Calculated properties

According to PBE0, a defect pair of interstitial hydrogen and interstitial hydrogen in low quartz (SiO2) has an E_bind for (H_i–H_i)[0] formed from H_i[−] + H_i[+] (positive if bound) of 3.71 eV.
According to HSE06, a defect pair of an arsenic substitutional on silicon and a silicon vacancy in 4H-SiC (remark: As_Si–v_Si(0) can rearrange into a lower defect; As_Si–v_Si can rearrange into a lower defect; v_Si can rearrange into a lower defect) has an E_bind for Fermi level in the middle of the gap (positive if bound) of 0.51 eV and an E_bind for neutral pair from neutral constituents (positive if bound) of 2.36 eV.
According to r²SCAN, a defect pair of an antimony substitutional on silicon and a germanium vacancy in zinc blende SiGe (ordered arrangement of the alloy atoms) (remark: Sb_Si–v_Ge(0) can rearrange into a lower defect; Sb_Si–v_Ge can rearrange into a lower defect; v_Ge(-1) can rearrange into a lower defect) has an E_bind for (Sb_Si–V_Ge)[0] formed from Sb_Si[+] + V_Ge[−] (positive if bound) of 1.42 eV.
According to HSE06, a defect pair of germanium at a substitutional site and interstitial nickel in Si (remark: Ge_Si–Ni_i(+1) is lower with its parts further apart) has an E_bind for (Ge_Si–Ni_i)[+] formed from Ge_Si[0] + Ni_i[0] + h⁺ (positive if bound) of -0.07 eV.
At the PBE0 level, a defect pair of a tantalum substitutional on hafnium and interstitial hydrogen in HfZrO4 (#7) (ordered arrangement of the alloy atoms) shows an E_bind for (Ta_Hf–H_i)[2+] formed from Ta_Hf[+] + H_i[+] (positive if bound) of -0.12 eV, an E_bind for (Ta_Hf–H_i)[0] formed from Ta_Hf[+] + H_i[−] (positive if bound) of 0.36 eV, an E_bind for (Ta_Hf–H_i)[−] formed from Ta_Hf[0] + H_i[−] (positive if bound) of 0.25 eV and an E_bind for (Ta_Hf–H_i)[2−] formed from Ta_Hf[−] + H_i[−] (positive if bound) of 0.42 eV.
At the HSE06 level, C on Al's site next to Zn on Al's site in α-Al2O3 (R-3c) (remark: C_Al–Zn_Al(-3) has rearranged away from the named sites; the host may rearrange around C_Al–Zn_Al(-3); the host may rearrange around C_Al(-2)) shows an E_bind for (C_Al–Zn_Al)[3−] formed from C_Al[2−] + Zn_Al[−] (positive if bound) of 0.11 eV.
At the r²SCAN level, Si on Hf's site next to interstitial N in monoclinic HfO2 (P21/c) (remark: N_i can rearrange into a lower defect) shows an E_bind for (Si_Hf–N_i)[3+] formed from Si_Hf[0] + N_i[3+] (positive if bound) of 2.31 eV, an E_bind for (Si_Hf–N_i)[2+] formed from Si_Hf[0] + N_i[2+] (positive if bound) of 1.83 eV, an E_bind for (Si_Hf–N_i)[+] formed from Si_Hf[0] + N_i[+] (positive if bound) of 1.52 eV and an E_bind for (Si_Hf–N_i)[−] formed from Si_Hf[0] + N_i[−] (positive if bound) of 1.38 eV.
At the HSE06 level, a defect pair of an aluminum substitutional on germanium and interstitial hydrogen in rutile GeO2 shows an E_bind for (Al_Ge–H_i)[0] formed from Al_Ge[−] + H_i[+] (positive if bound) of 0.57 eV.
According to HSE06, a defect pair of an aluminum substitutional on zinc and an aluminum substitutional on zinc in monoclinic InGaZnO4 (#10) (ordered arrangement of the alloy atoms) has an E_bind for Fermi level at the valence band maximum (positive if bound) of -0.44 eV, an E_bind for Fermi level in the middle of the gap (positive if bound) of -0.44 eV, an E_bind for Fermi level at the conduction band minimum (positive if bound) of -0.44 eV and an E_bind for neutral pair from neutral constituents (positive if bound) of -0.44 eV.
According to PBE0, a defect pair of a sulfur substitutional on oxygen and interstitial hydrogen in ZnO has an E_bind for (S_O–H_i)[+] formed from S_O[0] + H_i[+] (positive if bound) of 0.10 eV.
At the HSE06 level, a defect pair of a native nitrogen interstitial and a native nitrogen interstitial in GaN shows an E_bind for (N_i–N_i)[2+] formed from N_i[+] + N_i[+] (positive if bound) of 1.76 eV, an E_bind for (N_i–N_i)[+] formed from N_i[0] + N_i[+] (positive if bound) of 1.97 eV and an E_bind for (N_i–N_i)[0] formed from N_i[0] + N_i[0] (positive if bound) of 1.65 eV.
At the HSE06 level, a defect pair of a selenium vacancy and a selenium vacancy in ZnSe shows an E_bind for Fermi level at the valence band maximum (positive if bound) of -1.48 eV, an E_bind for Fermi level in the middle of the gap (positive if bound) of 0.06 eV, an E_bind for Fermi level at the conduction band minimum (positive if bound) of 0.45 eV and an E_bind for neutral pair from neutral constituents (positive if bound) of 0.45 eV.
At the HSE06 level, C on O's site next to Ti on In's site in bixbyite In2O3 (Ia-3) (remark: the host may rearrange around C_O–Ti_In(+5); C_O–Ti_In(+5) may not be converged; C_O(+6) may not be converged) shows an E_bind for Fermi level in the middle of the gap (positive if bound) of -0.72 eV.
At the HSE06 level, a defect pair of a tin vacancy and interstitial hydrogen in rutile SnO2 (#136) (remark: v_Sn–H_i can rearrange into a lower defect; v_Sn(-4) may not be converged; v_Sn can rearrange into a lower defect) shows an E_bind for Fermi level at the conduction band minimum (positive if bound) of 3.37 eV.
At the HSE06 level, Al on Y's site next to Si on Y's site in cubic Y2O3 (Ia-3) shows an E_bind for (Al_Y–Si_Y)[2+] formed from Al_Y[+] + Si_Y[+] (positive if bound) of 0.83 eV, an E_bind for (Al_Y–Si_Y)[+] formed from Al_Y[0] + Si_Y[+] (positive if bound) of 0.69 eV and an E_bind for (Al_Y–Si_Y)[−] formed from Al_Y[0] + Si_Y[−] (positive if bound) of 0.46 eV.
At the HSE06 level, a defect pair of a germanium substitutional on zirconium and a strontium substitutional on zirconium in monoclinic ZrO2 shows an E_bind for Fermi level in the middle of the gap (positive if bound) of 0.63 eV and an E_bind for Fermi level at the conduction band minimum (positive if bound) of -0.42 eV.
At the HSE06 level, a defect pair of a zinc substitutional on gallium and a zinc substitutional on gallium in GaP shows an E_bind for (Zn_Ga–Zn_Ga)[0] formed from Zn_Ga[−] + Zn_Ga[−] + 2 h⁺ (positive if bound) of 0.12 eV, an E_bind for (Zn_Ga–Zn_Ga)[−] formed from Zn_Ga[−] + Zn_Ga[−] + h⁺ (positive if bound) of 0.02 eV and an E_bind for (Zn_Ga–Zn_Ga)[2−] formed from Zn_Ga[−] + Zn_Ga[−] (positive if bound) of -0.35 eV.
According to HSE06, a defect pair of a chlorine substitutional on oxygen and an indium substitutional on gallium in beta-Ga2O3 has an E_bind for Fermi level at the host's own trapped hole's level (positive if bound) of -0.14 eV, an E_bind for Fermi level in the middle of the gap (positive if bound) of -0.14 eV, an E_bind for Fermi level at the conduction band minimum (positive if bound) of -0.14 eV and an E_bind for neutral pair from neutral constituents (positive if bound) of -0.14 eV.
According to PBE0, a defect pair of an yttrium substitutional on calcium and a fluorine vacancy in fluorite CaF2 has an E_bind for (Y_Ca–V_F)[2+] formed from Y_Ca[+] + V_F[+] (positive if bound) of -0.63 eV, an E_bind for (Y_Ca–V_F)[+] formed from Y_Ca[+] + V_F[0] (positive if bound) of 0.05 eV, an E_bind for (Y_Ca–V_F)[0] formed from Y_Ca[+] + V_F[−] (positive if bound) of 0.94 eV and an E_bind for (Y_Ca–V_F)[−] formed from Y_Ca[0] + V_F[−] (positive if bound) of 0.67 eV.